Within MACE-MPA-0 (machine-learned potential), Zr3Si3N8 (Imm2) is found to have a conventional cell volume (Z = 2) of 338.0 Å³.
hexagonal Ga$_{2}$SeS (P6$_{3}$mc) was studied in r2SCAN+rVV10, where its conventional cell volume (8 atoms) equals 184.5 Å³.
tetragonal TaO$_{5}$As (P4$_{1}$2$_{1}$2) was studied in r²SCAN, where its conventional cell volume equals 436.5 Å³, its number of formula units Z equals 4 and its volume per atom equals 15.59 Å³.
2H-SnS2 (P-3m1) was studied in PBE+D3(BJ), where its conventional cell volume (3 atoms) equals 67.54 Å³ and its volume per atom equals 22.51 Å³.
BaN2 (I4/mmm) was studied in r²SCAN, where its conventional cell volume (Z = 2) equals 110.4 Å³ and its volume per atom equals 18.39 Å³.
Within PBEsol, tetragonal FeMo$_{4}$Hf$_{5}$ (P4/mmm) is found to have a conventional cell volume of 172.0 Å³ and a number of formula units Z of 1.
tetragonal CdMgSeS (I4$_{1}$md) was studied in r²SCAN, where its conventional cell volume (16 atoms) equals 327.5 Å³.
orthorhombic BeScB$_{14}$ (Imma) was studied in r²SCAN, where its conventional cell volume (Z = 4) equals 474.9 Å³ and its volume per atom equals 7.420 Å³.
Fe4Al11 (P-1) was studied in r²SCAN, where its conventional cell volume (Z = 1) equals 203.4 Å³.
Ti5As3 (P63/mcm) was studied in r²SCAN, where its conventional cell volume (16 atoms) equals 253.8 Å³.
Within rev-vdW-DF2, monoclinic NbInS$_{3}$ (P2$_{1}$/m) is found to have a conventional cell volume (10 atoms) of 198.3 Å³.
Within r²SCAN, Ti2Ta (P6/mmm) is found to have a conventional cell volume of 52.98 Å³, a number of atoms in the cell of 3 and a volume per atom of 17.66 Å³.
orthorhombic Pb$_{2}$GeSi$_{5}$ (Cmm2) was studied in PET-OMat-S (machine-learned potential), where its conventional cell volume equals 407.4 Å³ and its number of formula units Z equals 2.
Within EAM (force field), tetragonal CuNi$_{2}$Zr (I4/mmm) is found to have a conventional cell volume of 105.1 Å³ and a number of formula units Z of 2.
cubic IrCaLi (F-43m) was studied in r²SCAN, where its conventional cell volume (12 atoms) equals 259.1 Å³ and its volume per atom equals 21.59 Å³.
rhombohedral RuNa$_{2}$Cl$_{6}$ (R-3) was studied in rVV10, where its conventional cell volume (hexagonal axes, 27 atoms) equals 627.0 Å³.
rhombohedral Sn$_{2}$Ge$_{3}$O$_{8}$ (R-3m) was studied in HSEsol, where its conventional cell volume (hexagonal axes, 39 atoms) equals 604.9 Å³ and its volume per atom equals 15.51 Å³.
Within r2SCAN+rVV10, monoclinic TiCr$_{2}$Te$_{6}$ (C2/m) is found to have a conventional cell volume (18 atoms) of 488.5 Å³.
tetragonal PbPt$_{8}$ (I4/mmm) was studied in r²SCAN, where its conventional cell volume (Z = 2) equals 289.1 Å³.
Within PBEsol, tetragonal Al$_{2}$GaHf (I4/mmm) is found to have a conventional cell volume (Z = 2) of 134.7 Å³.
Within r²SCAN, monoclinic ScAgSi$_{2}$O$_{6}$ (C2/c) is found to have a conventional cell volume (Z = 4) of 467.6 Å³.
PbSb2O6-type CaSb$_{2}$O$_{6}$ (P-31m) was studied in r²SCAN, where its conventional cell volume equals 120.7 Å³ and its number of atoms in the cell equals 9.
tetragonal Ru$_{5}$FeY$_{2}$B$_{2}$ (P4/mbm) was studied in r²SCAN, where its conventional cell volume (20 atoms) equals 277.2 Å³.
cubic Li$_{6}$NBr$_{3}$ (Fm-3m) was studied in r²SCAN, where its conventional cell volume (40 atoms) equals 719.6 Å³.
hexagonal Cr$_{3}$K$_{4}$Br$_{7}$F$_{6}$ (P-6) was studied in r2SCAN+U, where its conventional cell volume (Z = 1) equals 472.0 Å³.
Within WC, WC (Fm-3m) is found to have a conventional cell volume (Z = 4) of 82.73 Å³ and a volume per atom of 10.34 Å³.
Within PET-OMat-S (machine-learned potential), monoclinic NiNbTa$_{2}$Zr$_{2}$ (C2/m) is found to have a conventional cell volume (Z = 2) of 226.6 Å³ and a volume per atom of 18.88 Å³.
tetragonal MgCs$_{2}$H$_{4}$ (I4/mmm) was studied in PBE, where its conventional cell volume (Z = 2) equals 282.5 Å³.
Within PBEsol, hexagonal VHf$_{3}$ (P6$_{3}$/mmc) is found to have a conventional cell volume of 157.2 Å³ and a number of formula units Z of 2.
orthorhombic Pd$_{3}$Yb$_{2}$Ge$_{5}$ (Ibam) was studied in r²SCAN, where its conventional cell volume equals 740.4 Å³, its number of formula units Z equals 4 and its volume per atom equals 18.51 Å³.
Within rev-vdW-DF2, WMoSe4 (P-6m2) is found to have a conventional cell volume of 123.3 Å³ and a number of atoms in the cell of 6.
tetragonal NiCu$_{2}$MnTe$_{4}$ (P-42m) was studied in PET-OMat-S (machine-learned potential), where its conventional cell volume (Z = 1) equals 196.4 Å³.